First-principles data

| Formula | Space group | Functional | Remark | Calculated energy difference ΔE (absorption onset minus band gap) [eV] | Photon energy hν at the 10 per micron onset of direct absorption [eV] | α_dir(589 nm) [per μm] | Photovoltaic efficiency limit of a 0.5 μm film from direct optical transitions [%] |
|---|---|---|---|---|---|---|---|
| AlSb2Sr | C2/c, No. 15 | r²SCAN+rVV10 shifted to the HSE06 gap | - | 0.16 | 1.82 | 15 | 25.0 |
| CaO6RhTe | P-31c, No. 163 | r²SCAN shifted to the HSE06 gap | - | 0.15 | 1.91 | 29 | 18.5 |
| MgMnCrS4 | C2/c | r²SCAN shifted to the HSE06 gap | - | 0.12 | 0.96 | 3.3 | 24.7 |
| GaAl2Te3 | C2/m | r²SCAN+rVV10 shifted to the HSE06 gap | - | 0.29 | 3.05 | 0.49 | 16.5 |
| KNa2Ag3P2 | R-3m | r²SCAN shifted to the HSE06 gap | - | 0.11 | 1.92 | 23 | 29.1 |
| CsFeS2 | Immm, No. 71 | r²SCAN+rVV10 shifted to the HSE06 gap | - | 0.26 | 2.93 | 0.00 | 6.6 |
| K2Sc2Te6U | C2/m, No. 12 | r²SCAN+rVV10 shifted to the HSE06 gap | - | 0.18 | 2.43 | 0.31 | 21.5 |
| YCmS3 | Cmcm, No. 63 | r²SCAN shifted to the HSE06 gap | - | 0.99 | 3.18 | 0.020 | 7.6 |
| AsKPRbZn2 | P3m1, No. 156 | r²SCAN+rVV10 shifted to the HSE06 gap | - | 0.06 | 2.50 | 6.7 | 29.8 |
| NdPaSe4 | C2/m, No. 12 | r²SCAN+rVV10 shifted to the HSE06 gap | 4f levels left out | 0.36 | 2.65 | 0.45 | 15.8 |
| Cm2SnI2 | P-3m1, No. 164 | r²SCAN+rVV10 shifted to the HSE06 gap | - | 0.28 | 0.72 | 25 | 5.1 |
| Br4CoPd | C2/c, No. 15 | r²SCAN+U+rVV10 shifted to the HSE06 gap | - | 0.24 | 3.14 | 0.00 | 11.6 |
| BaO2PPa | P4mm, No. 99 | r²SCAN shifted to the HSE06 gap+SOC | - | 0.55 | 2.53 | 0.00 | 13.1 |
| Br4Cl2K2Mo | C2/m, No. 12 | r²SCAN+U+rVV10 shifted to the HSE06 gap | - | 0.39 | 2.19 | 4.7 | 19.4 |
| Cu2MnSiTe4 | I-42m | r²SCAN+rVV10 shifted to the HSE06 gap | - | 0.08 | 2.16 | 6.7 | 29.2 |
| La3MoO7 | P212121, No. 19 | r²SCAN+U shifted to the HSE06 gap | - | 0.19 | 3.38 | 0.00 | 9.3 |